1. LaZnBi2 (P4/nmm): r2SCAN+rVV10 mean interband ε2 from 800 to 2500 nm 22
2. Zn6AuPd5 (Cmmm): DFT (r2SCAN) plasma frequency 7.12 eV, rms Fermi velocity 11.3 ×10⁵ m/s, resistivity times mean free path 11.4 ×10⁻¹⁶ Ω m², lowest plasma frequency 6.13 eV, highest plasma frequency 8.74 eV, resistivity times mean free path along best axis 7.98 ×10⁻¹⁶ Ω m²
3. InNaS2 (R-3m): DFT (r2SCAN) distance to the next valence band 0.00 eV
4. Sc2SnTe4 (C2/m), holes: HSE06 + spin-orbit coupling highest power factor over relaxation time (300 K) 2.8 ×10¹⁰ W/(m K² s), highest power factor over relaxation time (600 K) 9.0 ×10¹⁰ W/(m K² s), highest power factor over relaxation time (900 K) 17 ×10¹⁰ W/(m K² s)
5. Al4AuLaSi2 (R-3m): DFT (r2SCAN) reflectance (450 nm) 49 %, reflectance (550 nm) 50 %, reflectance (633 nm) 50 %, reflectance (650 nm) 49 %
6. Sn2PuRbF8 (P2/m): hybrid DFT (HSE06) calculated least direct gap 3.65 eV
7. IrRbPoO6 (P312): hybrid DFT (HSE06) calculated widest gap near the Fermi level 0.744 eV, calculated gap between filled and empty levels 0.744 eV, largest spin moment on one atom 1.340 μB
8. SnCs3PSe7 (P-1): r2SCAN+rVV10 elastic constant (C24) -1.7 GPa, elastic constant (C25) 0.9 GPa, elastic constant (C26) -3.0 GPa, elastic constant (C34) -3.5 GPa, elastic constant (C35) 0.1 GPa, elastic constant (C36) -1.0 GPa
9. Sn3Si2C3 (Fmm2), on the lattice of Ge3Si2C3: BEEF-vdW density of states within about 0.2 eV of the Fermi level 0.108 states/eV per atom
10. SnInFe3S2 (R-3m): DFT (r2SCAN) permittivity at 633 nm (ε1) 2.4, permittivity at 633 nm (ε2) 11
11. MgCuO2 (Cmme): DFT (r2SCAN) distance to the next valence band of its spin 0.60 eV
12. TiCr2CoO6 (R3): r2SCAN+U electrons per atom (filled shells, Co 3d) 7.2, band centre from the valence band top (filled shells, Co 3d) -2.65 eV, electrons per atom (filled shells, Cr 3d) 4.1, band centre from the valence band top (filled shells, Cr 3d) -2.33 eV, electrons per atom (filled shells, Ti 3d) 1.9, band centre from the valence band top (filled shells, Ti 3d) -4.14 eV
13. Ca3Ni2Si4O14 (C2/c): r2SCAN+U nearest neighbours (Si–O) 1.60 Å, nearest neighbours (Ni–O) 1.83 Å, nearest neighbours (Ca–O) 2.27 Å
14. Bi2AsP (R3m): r2SCAN+rVV10 electrons per atom (filled shells, As 4p) 3.5, band centre from the Fermi level (filled shells, As 4p) -3.15 eV, electrons per atom (filled shells, P 3p) 3.6, band centre from the Fermi level (filled shells, P 3p) -2.91 eV
15. UH4C8O6 (P-1): r2SCAN+rVV10 (remark: without LO-TO splitting) highest zone-center phonon frequency 3204 cm⁻¹
16. Sr3SeO6 (P21/c), electrons in the conduction band: HSE06 + spin-orbit coupling Seebeck coefficient at 600 K (doping 1e+18 per cm³) -626 μV/K, Seebeck coefficient at 600 K (doping 1e+19 per cm³) -429 μV/K, Seebeck coefficient at 600 K (doping 1e+20 per cm³) -243 μV/K, Seebeck coefficient at 600 K (doping 1e+21 per cm³) -101 μV/K
17. Fe2Cu2Sr3O5S2 (I4/mmm): DFT (r2SCAN) rms displacement along one axis at 298 K (Sr) 0.091 Å, rms displacement along one axis at 298 K (Cu) 0.133 Å, rms displacement along one axis at 298 K (Fe) 0.070 Å, rms displacement along one axis at 298 K (O) 0.096 Å, rms displacement along one axis at 298 K (S) 0.089 Å
18. C:H glass (76 at.% C and 24 at.% H, density 2.646 g/cm³): r2SCAN+rVV10 (remark: a learned potential made the glass; the glass is under strong stress; this method failed its lab check; its conductivities tend to be low) Allen-Feldman thermal conductivity at 300 K 1.85 W/(m K), thermal diffusivity at 300 K 0.952 mm²/s
19. interface between Mo(110) and Sc2Si2O7(110): r2SCAN+rVV10 spacing 1.88 Å
20. Na6WP4 (P63mc): strained cells' stresses (r2SCAN) longitudinal modulus, as AMSET was given it 54 GPa
21. VO4Se (P21/c), at 300 K: r2SCAN+U lattice thermal conductivity 3.6 W/(m K), isotopically pure lattice thermal conductivity 3.6 W/(m K), lattice thermal conductivity in 100 nm grains 2.7 W/(m K), lattice thermal diffusivity 1.5 mm²/s, isochoric heat capacity 2.35 MJ/(m³ K), heat capacity weighted anharmonic linewidth percent of frequency 2.3
22. HfTeSe4 (C2/m): r2SCAN+rVV10 shifted to the HSE06 gap refractive index at 589 nm (at 9° from c) 4.83, refractive index at 589 nm (nearly perpendicular to the bc plane) 4.16, refractive index at 589 nm (along b) 5.95
23. SrYAuSi3 (Fmmm): DFT (r2SCAN) resistivity times mean free path along worst axis 29.6 ×10⁻¹⁶ Ω m²
24. WNaKCl6 (P-31c): r2SCAN+U+rVV10 sizes of spin moments (with spin-orbit coupling, W) 1.23 μB, net spin moment (with spin-orbit coupling) 1.94 μB per formula unit